DFT results

Cu2In2O5 (Pna21); DFT-r2SCAN; magnetic moment 0.00 μB per atom
Ba4Ir3O10 (P21/c); DFT-r2SCAN; magnetic moment 0.06 μB per atom
AgCuNiF6 (P-31c); r2SCAN+U; magnetic moment 0.00 μB per atom
La4GeBi (P21/m); DFT-r2SCAN; magnetic moment 0.00 μB per atom
LaCu2F6(110) surface (C2/m), film 11.1 angstroms in thickness; DFT-r2SCAN; magnetic moment 0.11 μB per atom
HoPdGa4 (Cmcm); DFT-r2SCAN (remark: 4f moments left out); magnetic moment 0.00 μB per atom
CuPtO3 (C2/m); r2SCAN+U; magnetic moment 0.00 μB per atom
Sr4MgIn3 (Im-3m); DFT-r2SCAN; magnetic moment 0.00 μB per atom
SrTcF6 (R-3); DFT-r2SCAN; magnetic moment 0.38 μB per atom
C6H12ClCuNO5 (Cc); r2SCAN+rVV10; magnetic moment 0.04 μB per atom
AuGaCr4S8 (F-43m); DFT-r2SCAN; magnetic moment 0.00 μB per atom
RuNiCu2(11-20) surface (R3m), film 6.4 angstroms in thickness; HSE03 (remark: doubtful: the cells may be in different spin or electronic states, so their differences needn't come from the stated change); magnetic moment 0.52 μB per atom
Zn2Al3CrO8 (R-3m); DFT-HSE06; magnetic moment 0.00 μB per atom
RbLuFeO3 (Cmcm); r2SCAN+U; magnetic moment 0.00 μB per atom
NiNb2O6 (P42/mnm); TASK; magnetic moment 0.22 μB per atom
BaSc2Se4 (Cmcm); DFT-PBEsol; magnetic moment 0.00 μB per atom
LiCu2PSe4 (I-4); DFT-r2SCAN; magnetic moment 0.00 μB per atom
skippenite (Bi2TeSe2) (R-3m); HSE06+D3; magnetic moment 0.00 μB per atom
Fe9Ti7O24 (P1); r2SCAN+U; magnetic moment 0.05 μB per atom
Cd2Fe(PO4)2 (P-1); r2SCAN+U; magnetic moment 0.00 μB per atom
CuAl2Br8 (C2/m); r2SCAN+rVV10; magnetic moment 0.00 μB per atom
Ca6NiBi2 (P-62m); r2SCAN+rVV10; magnetic moment 0.00 μB per atom
Y3Fe2Al3O12 garnet; r2SCAN+U; magnetic moment 0.00 μB per atom
V4InSnC2 (P-6m2); DFT-r2SCAN; magnetic moment 0.00 μB per atom